First-principles data

According to PBEsol, CdZn3STe3 in #38 has a cell volume (16 atoms) of 433.2 Å³.